Simulation summary

CdIn2GeP4 (I-4) by HISS => calculated E_g (HISS) 1.64 eV, calculated difference between the lowest direct and fundamental band gaps (E_dir − E_g) in HISS 0.00 eV